DFT results

InVO4 (Pnc2, No. 30) (calculated at 600 K) was studied in r²SCAN, where its lattice thermal conductivity equals 3.0 W/(m K), its isotopically pure lattice thermal conductivity equals 3.0 W/(m K), its lattice thermal conductivity in 100 nm grains equals 2.5 W/(m K), its lattice thermal diffusivity equals 0.89 mm²/s, its isochoric heat capacity equals 3.33 MJ/(m³ K) and its heat capacity weighted anharmonic linewidth percent of frequency equals 4.6.

BaFeF5 (P2_1/c, No. 14) (calculated at 300 K) was studied in r²SCAN+U, where its lattice thermal conductivity (a) equals 1.2 W/(m K), its lattice thermal conductivity (b) equals 1.1 W/(m K) and its lattice thermal conductivity (c) equals 1.2 W/(m K).

LaCu2O4 (C2/c) (at 600 K) was studied in r²SCAN, where its lattice thermal conductivity equals 5.7 W/(m K), its isotopically pure lattice thermal conductivity equals 5.7 W/(m K), its lattice thermal conductivity in 100 nm grains equals 4.1 W/(m K), its lattice thermal diffusivity equals 1.8 mm²/s, its isochoric heat capacity equals 3.24 MJ/(m³ K) and its heat capacity weighted anharmonic linewidth percent of frequency equals 2.6.

Zn2SiTe4 (I-42m, No. 121) (calculated at 600 K) was studied in r²SCAN+rVV10, where its lattice thermal conductivity (a) equals 2.2 W/(m K), its lattice thermal conductivity (b) equals 2.2 W/(m K) and its lattice thermal conductivity (c) equals 3.2 W/(m K).

Within r²SCAN, hexagonal perovskite Ba5Ta4O15 (calculated at 300 K) is found to have a lattice thermal conductivity (a) of 3.9 W/(m K), a lattice thermal conductivity (b) of 3.9 W/(m K) and a lattice thermal conductivity (c) of 2.4 W/(m K).

Within r²SCAN, Cr2ZrS4 (C2/m, No. 12) (calculated at 300 K) (remark: metallic, and in good metals electrons carry most of the heat; the lattice part leaves out scattering by electrons, so may be too high) is found to have a lattice thermal conductivity of 4.6 W/(m K), an isotopically pure lattice thermal conductivity of 4.7 W/(m K), a lattice thermal conductivity in 100 nm grains of 3.1 W/(m K), a lattice thermal diffusivity of 2.3 mm²/s, an isochoric heat capacity of 2.01 MJ/(m³ K) and a heat capacity weighted anharmonic linewidth percent of frequency of 1.8.

Within r²SCAN+rVV10, CuGa3As2Te2 (P-4m2) (at 600 K) is found to have a lattice thermal conductivity (a) of 6.8 W/(m K), a lattice thermal conductivity (b) of 6.8 W/(m K) and a lattice thermal conductivity (c) of 4.4 W/(m K).

BaB4S7 (Pmn21) (at 600 K) was studied in r²SCAN, where its lattice thermal conductivity equals 3.0 W/(m K), its isotopically pure lattice thermal conductivity equals 3.1 W/(m K), its lattice thermal conductivity in 100 nm grains equals 2.2 W/(m K), its lattice thermal diffusivity equals 1.3 mm²/s, its isochoric heat capacity equals 2.27 MJ/(m³ K) and its heat capacity weighted anharmonic linewidth percent of frequency equals 2.1.

Sn3O4 (Pbam, No. 55) (calculated at 600 K) was studied in r²SCAN, where its lattice thermal conductivity (a) equals 1.3 W/(m K), its lattice thermal conductivity (b) equals 2.2 W/(m K) and its lattice thermal conductivity (c) equals 5.6 W/(m K).

Within r²SCAN, BiSnSbO6 (P-31c, No. 163) (calculated at 300 K) is found to have a lattice thermal conductivity of 5.8 W/(m K), an isotopically pure lattice thermal conductivity of 5.9 W/(m K), a lattice thermal conductivity in 100 nm grains of 4.3 W/(m K), a lattice thermal diffusivity of 2.5 mm²/s, an isochoric heat capacity of 2.32 MJ/(m³ K) and a heat capacity weighted anharmonic linewidth percent of frequency of 1.3.

Within r²SCAN, Sr2Cu2O5 (Pbam, No. 55) (calculated at 300 K) is found to have a lattice thermal conductivity (a) of 2.8 W/(m K), a lattice thermal conductivity (b) of 2.8 W/(m K) and a lattice thermal conductivity (c) of 3.6 W/(m K).

Within r²SCAN+rVV10, RbSmS2 (R-3m, No. 166) (calculated at 300 K) is found to have a lattice thermal conductivity (a) of 4.7 W/(m K), a lattice thermal conductivity (b) of 4.7 W/(m K) and a lattice thermal conductivity (c) of 2.7 W/(m K).

Within r²SCAN, Co2Si-type Sr2Ge (calculated at 300 K) is found to have a lattice thermal conductivity of 1.2 W/(m K), an isotopically pure lattice thermal conductivity of 1.2 W/(m K), a lattice thermal conductivity in 100 nm grains of 1.0 W/(m K), a lattice thermal diffusivity of 1.0 mm²/s, an isochoric heat capacity of 1.20 MJ/(m³ K) and a heat capacity weighted anharmonic linewidth percent of frequency of 2.6.

BaSm2NiO5 (Immm, No. 71) (calculated at 300 K) was studied in r²SCAN+U, where its lattice thermal conductivity equals 2.7 W/(m K), its isotopically pure lattice thermal conductivity equals 2.8 W/(m K), its lattice thermal conductivity in 100 nm grains equals 2.3 W/(m K), its lattice thermal diffusivity equals 1.1 mm²/s, its isochoric heat capacity equals 2.44 MJ/(m³ K) and its heat capacity weighted anharmonic linewidth percent of frequency equals 5.2.

Be2SnSiP4 (I-4, No. 82) (calculated at 300 K) was studied in r²SCAN, where its lattice thermal conductivity equals 43 W/(m K), its isotopically pure lattice thermal conductivity equals 48 W/(m K), its lattice thermal conductivity in 100 nm grains equals 12 W/(m K), its lattice thermal diffusivity equals 24 mm²/s, its isochoric heat capacity equals 1.79 MJ/(m³ K) and its heat capacity weighted anharmonic linewidth percent of frequency equals 0.31.

Within r²SCAN+rVV10, MgGaAlTe4 (I-4, No. 82) (calculated at 300 K) is found to have a lattice thermal conductivity of 4.8 W/(m K), an isotopically pure lattice thermal conductivity of 4.9 W/(m K), a lattice thermal conductivity in 100 nm grains of 2.7 W/(m K), a lattice thermal diffusivity of 3.9 mm²/s, an isochoric heat capacity of 1.22 MJ/(m³ K) and a heat capacity weighted anharmonic linewidth percent of frequency of 0.88.

GeS2 (I-42d) (at 600 K) was studied in r²SCAN, where its lattice thermal conductivity (a) equals 3.0 W/(m K), its lattice thermal conductivity (b) equals 3.0 W/(m K) and its lattice thermal conductivity (c) equals 4.0 W/(m K).

Hf2Ru3Sb2 (R3m, No. 160) (calculated at 600 K) was studied in r²SCAN, where its lattice thermal conductivity (a) equals 5.2 W/(m K), its lattice thermal conductivity (b) equals 5.2 W/(m K) and its lattice thermal conductivity (c) equals 4.6 W/(m K).

YCuZrS4 (Imma, No. 74) (calculated at 300 K) was studied in r²SCAN, where its lattice thermal conductivity (a) equals 3.4 W/(m K), its lattice thermal conductivity (b) equals 2.6 W/(m K) and its lattice thermal conductivity (c) equals 2.7 W/(m K).

YSiBO5 (P3_1, No. 144) (calculated at 300 K) was studied in r²SCAN, where its lattice thermal conductivity (a) equals 3.1 W/(m K), its lattice thermal conductivity (b) equals 3.1 W/(m K) and its lattice thermal conductivity (c) equals 4.7 W/(m K).

Within r²SCAN+U, trirutile NiTa2O6 (calculated at 600 K) is found to have a lattice thermal conductivity of 3.2 W/(m K), an isotopically pure lattice thermal conductivity of 3.2 W/(m K), a lattice thermal conductivity in 100 nm grains of 2.8 W/(m K), a lattice thermal diffusivity of 0.94 mm²/s, an isochoric heat capacity of 3.37 MJ/(m³ K) and a heat capacity weighted anharmonic linewidth percent of frequency of 7.4.

Within r²SCAN, Nb3O7F (Cm, No. 8) (calculated at 600 K) is found to have a lattice thermal conductivity (a) of 3.7 W/(m K), a lattice thermal conductivity (b) of 4.0 W/(m K) and a lattice thermal conductivity (c) of 4.7 W/(m K).

Mg3WN3 (Cmcm, No. 63) (calculated at 600 K) was studied in r²SCAN, where its lattice thermal conductivity (a) equals 5.6 W/(m K), its lattice thermal conductivity (b) equals 5.4 W/(m K) and its lattice thermal conductivity (c) equals 5.1 W/(m K).

Ba3Ge6O12N2 (P-3, No. 147) (calculated at 300 K) was studied in r²SCAN, where its lattice thermal conductivity (a) equals 2.0 W/(m K), its lattice thermal conductivity (b) equals 2.0 W/(m K) and its lattice thermal conductivity (c) equals 1.2 W/(m K).

YIn2AlS6 (C2/c, No. 15) (calculated at 300 K) was studied in r²SCAN+rVV10, where its lattice thermal conductivity (a) equals 1.7 W/(m K), its lattice thermal conductivity (b) equals 1.4 W/(m K) and its lattice thermal conductivity (c) equals 1.7 W/(m K).

ZnWN2 (P63/mmc) (at 300 K) was studied in r²SCAN, where its lattice thermal conductivity (a) equals 22 W/(m K), its lattice thermal conductivity (b) equals 22 W/(m K) and its lattice thermal conductivity (c) equals 6.9 W/(m K).

Within r²SCAN, La7GdO12 (I2_12_12_1, No. 24) (calculated at 300 K) is found to have a lattice thermal conductivity of 5.9 W/(m K), an isotopically pure lattice thermal conductivity of 5.9 W/(m K), a lattice thermal conductivity in 100 nm grains of 3.3 W/(m K), a lattice thermal diffusivity of 3.0 mm²/s, an isochoric heat capacity of 1.98 MJ/(m³ K) and a heat capacity weighted anharmonic linewidth percent of frequency of 2.3.

Ca2MgMoO6 (P21/c) (at 600 K) was studied in r²SCAN, where its lattice thermal conductivity equals 2.8 W/(m K), its isotopically pure lattice thermal conductivity equals 2.8 W/(m K), its lattice thermal conductivity in 100 nm grains equals 2.4 W/(m K), its lattice thermal diffusivity equals 0.83 mm²/s, its isochoric heat capacity equals 3.35 MJ/(m³ K) and its heat capacity weighted anharmonic linewidth percent of frequency equals 5.4.

Within r²SCAN, BaP10 (Cmc2_1, No. 36) (calculated at 300 K) is found to have a lattice thermal conductivity of 2.4 W/(m K), an isotopically pure lattice thermal conductivity of 2.4 W/(m K), a lattice thermal conductivity in 100 nm grains of 2.0 W/(m K), a lattice thermal diffusivity of 1.6 mm²/s, an isochoric heat capacity of 1.53 MJ/(m³ K) and a heat capacity weighted anharmonic linewidth percent of frequency of 1.2.

Within r²SCAN, Ba2YInO5 (Cmc2_1, No. 36) (calculated at 300 K) is found to have a lattice thermal conductivity (a) of 3.9 W/(m K), a lattice thermal conductivity (b) of 1.8 W/(m K) and a lattice thermal conductivity (c) of 1.6 W/(m K).

Within r²SCAN+rVV10, Nb3SeBr7 (P3m1, No. 156) (calculated at 600 K) is found to have a lattice thermal conductivity (a) of 2.7 W/(m K), a lattice thermal conductivity (b) of 2.7 W/(m K) and a lattice thermal conductivity (c) of 0.53 W/(m K).

BaSrZn2O2Te2 (P3m1, No. 156) (calculated at 300 K) was studied in r²SCAN, where its lattice thermal conductivity equals 4.0 W/(m K), its isotopically pure lattice thermal conductivity equals 4.0 W/(m K), its lattice thermal conductivity in 100 nm grains equals 2.7 W/(m K), its lattice thermal diffusivity equals 2.6 mm²/s, its isochoric heat capacity equals 1.55 MJ/(m³ K) and its heat capacity weighted anharmonic linewidth percent of frequency equals 1.9.